Simulation summary

r2SCAN gives a dilute Nb solute in ZrCuSiAs [P4/nmm] (remark: it replaces Zr; with a chemical potential of -2.41 eV for the replaced atom) a heat of solution from its element of -1.08 eV.

r2SCAN predicts that Si at infinite dilution in β1-Cu3Al [Fm-3m] (remark: it replaces Al; with a chemical potential of -0.61 eV for the replaced atom) has a heat of solution from its element of -0.04 eV.

r2SCAN gives Si at infinite dilution in Pd3B [Pnma] (remark: it replaces B; with a chemical potential of -0.56 eV for the replaced atom) a heat of solution from its element of -1.51 eV.

r2SCAN predicts that Mo at infinite dilution in Re3As7 [Im-3m] (remark: it replaces Re; with a chemical potential of -0.35 eV for the replaced atom) has a heat of solution from its element of -1.53 eV.

r2SCAN gives dilute substitutional Zr on the Co site in Co2N [Pnnm] (remark: with a chemical potential of 0.0 eV for the replaced atom) a heat of solution from its element of -1.97 eV.

r2SCAN predicts that a dilute Sn solute in Ca2Pd5Cu2In [P4/mbm] (remark: it replaces In; with a chemical potential of -0.93 eV for the replaced atom) has a heat of solution from its element of -1.03 eV.

r2SCAN predicts that Al at infinite dilution in NbCoAs [Pnma] (remark: it replaces As; with a chemical potential of -1.25 eV for the replaced atom) has a heat of solution from its element of -0.89 eV.

r2SCAN gives Si at infinite dilution in EuCdPb [P63mc] (remark: it replaces Pb; with a chemical potential of -0.78 eV for the replaced atom) a heat of solution from its element of -0.19 eV.

r2SCAN gives Ga at infinite dilution in MnP-type PdSi [Pnma] (remark: it replaces Si; with a chemical potential of 0.0 eV for the replaced atom) a heat of solution from its element of -0.46 eV.

r2SCAN gives a dilute Pd solute in LaNi2Al3 [Cmcm] (remark: it replaces Ni; with a chemical potential of -0.86 eV for the replaced atom) a heat of solution from its element of -1.32 eV.

r2SCAN gives Cu at infinite dilution in ScCo3C [Pm-3m] (remark: it replaces Co; with a chemical potential of 0.0 eV for the replaced atom) a heat of solution from its element of 0.65 eV.

r2SCAN predicts that dilute substitutional O on the N site in AlTi7N8 [Fm-3m] (remark: with a chemical potential of -2.84 eV for the replaced atom) has a heat of solution from its element of -4.56 eV.

r2SCAN predicts that Ga at infinite dilution in NiAs-type PtBi (remark: it replaces Bi; with a chemical potential of -0.56 eV for the replaced atom) has a heat of solution from its element of -0.93 eV.

r2SCAN predicts that a dilute Si solute in Ca2RhCu3 [R-3m] (remark: it replaces Cu; with a chemical potential of -0.16 eV for the replaced atom) has a heat of solution from its element of -1.00 eV.

r2SCAN gives Bi at infinite dilution in C49 ZrSi2 (remark: it replaces Si; with a chemical potential of -0.01 eV for the replaced atom) a heat of solution from its element of 1.79 eV.

r2SCAN gives Pd at infinite dilution in rutile-type RuO2 (remark: it replaces Ru; with a chemical potential of -1.38 eV for the replaced atom) a heat of solution from its element of 0.47 eV.

r2SCAN predicts that Au at infinite dilution in Yb3Pd [Pnma] (remark: it replaces Pd; with a chemical potential of -2.06 eV for the replaced atom) has a heat of solution from its element of -2.22 eV.

r2SCAN predicts that Ga at infinite dilution in ScGe [Cmcm] (remark: it replaces Ge; with a chemical potential of -0.61 eV for the replaced atom) has a heat of solution from its element of -0.40 eV.

r2SCAN gives In at infinite dilution in eta-AuSn4 [Ccce] (remark: it replaces Sn; with a chemical potential of 0.0 eV for the replaced atom) a heat of solution from its element of -0.30 eV.

r2SCAN predicts that Si at infinite dilution in W2C [P-31m] (remark: it replaces W; with a chemical potential of 0.0 eV for the replaced atom) has a heat of solution from its element of 1.95 eV.

r2SCAN gives As at infinite dilution in Ni3PdSi4 [P21/m] (remark: it replaces Si; with a chemical potential of -0.1 eV for the replaced atom) a heat of solution from its element of 0.56 eV.

r2SCAN predicts that Zn at infinite dilution in D019 WCo3 [P63/mmc] (remark: it replaces Co; with a chemical potential of 0.0 eV for the replaced atom) has a heat of solution from its element of 0.41 eV.

r2SCAN predicts that Bi at infinite dilution in δ-WC (remark: it replaces W; with a chemical potential of -0.35 eV for the replaced atom) has a heat of solution from its element of 8.07 eV.

r2SCAN predicts that Al at infinite dilution in Bi2Ir2O7 [Fd-3m] (remark: it replaces Bi; with a chemical potential of -1.61 eV for the replaced atom) has a heat of solution from its element of -6.38 eV.